{"formula": "P-3m1 ZrS2(0001) on Pmmn CrSBr(001)", "xc": "r2SCAN+rVV10", "work per unit area to separate the interface into two free surfaces [J/m^2]": 0.198, "d_min (film–substrate) [Å]": 3.47, "interface dipole Δ [eV]": 0.0729}
{"formula": "Cs2LiAsO4", "sg": "Cmc21", "xc": "r²SCAN", "energy above the convex hull [meV per atom]": 0.0, "energy of cohesion [eV atom⁻¹]": 4.09, "ρ_calc [g/cm³]": 4.55}
{"formula": "Ta5Mo2", "sg": "P-1", "xc": "r²SCAN", "lightness in the CIE L*a*b* color space": 79, "color coordinate a*": 0.00, "b* (CIELAB color)": 2, "C*ab": 2}
{"formula": "LiPdH", "sg": "P4/mmm", "xc": "r²SCAN", "absorption cross section per unit volume of a small sphere in water from 400 to 700 nm [μm²/μm³]": 17, "absorption cross section per unit volume of a small sphere in water from 700 to 1350 nm [μm²/μm³]": 19}